Computed values

At the r²SCAN level, tetragonal ZrPd₇Ga₂ [No. 139] shows a resistivity times mean free path along worst axis of 48.4 ×10⁻¹⁶ Ω m².
At the r²SCAN level, monoclinic Y₄Nb₂Sn₃C₃ [No. 15] shows a resistivity times mean free path along worst axis of 64.6 ×10⁻¹⁶ Ω m².
According to r²SCAN, Ta6NbPd [Cmmm] has a resistivity times mean free path along worst axis of 14.2 ×10⁻¹⁶ Ω m².
At the r²SCAN level, triclinic TiVW [No. 2] shows a resistivity times mean free path along worst axis of 13.1 ×10⁻¹⁶ Ω m².
According to r²SCAN, trigonal Sc₂Rh₁₂Si₇ [No. 147] has a resistivity times mean free path along worst axis of 34.9 ×10⁻¹⁶ Ω m².
According to r2SCAN+rVV10, Y4BiTeSe2 [P2/m] has a resistivity times mean free path along worst axis of 36.0 ×10⁻¹⁶ Ω m².
According to r²SCAN, rhombohedral ScHf₄C₃N₂ [No. 166] has a resistivity times mean free path along worst axis of 34.4 ×10⁻¹⁶ Ω m².
At the r²SCAN level, FePt12Cu3 [P4/mmm] shows a resistivity times mean free path along worst axis of 10.9 ×10⁻¹⁶ Ω m² and a spin polarisation of current of 23 %.